Calculated properties

Q: What does r2SCAN give for the La(3d) photoemission peak of La2Co3 (Cmce) (reference: fcc lanthanum, in space group 225)?
A: The initial-state component of the XPS chemical shift is -0.57 eV.